Calculated properties

compound & symmetry & lab value & functional & result \\
\hline
ScCoSn & P6₃mc, no. 186 & - & r²SCAN & theoretical density 6.72 g/cc; decomposition energy (negative if stable) 43 meV per atom; atomization energy per atom 4.43 eV atom⁻¹; N(EF) 0.47 per eV per atom \\
MgBr₂ & P3̄m1, no. 164 & density = 3.72 g/cm³ (trigonal) & optB86b-vdW & theoretical density 3.82 g/cc; decomposition energy (negative if stable) -845 meV per atom \\